DFT results

With r2SCAN+rVV10, we obtain for cubic AlSe4Ta4Te4 in #216 a cohesive energy of the solid of 5.16 eV atom⁻¹, a crystal density of 8.06 g/cm3 and a formation energy with SOC of -0.698 eV atom⁻¹.

With r2SCAN+rVV10, we obtain for monoclinic Cs3Te6U2Y in #12 a cohesive energy of the solid of 4.21 eV atom⁻¹, a crystal density of 5.90 g/cm3 and a formation energy with SOC of -1.365 eV atom⁻¹.

Calculations on InTe in C2/m with AFQMC yield a cohesive energy of the solid of 2.927 eV atom⁻¹.

Calculations on monoclinic I6NpPu in #15 with r2SCAN+rVV10 yield a cohesive energy of the solid of 3.56 eV atom⁻¹, a crystal density of 5.73 g/cm3 and a formation energy with SOC of -1.337 eV atom⁻¹.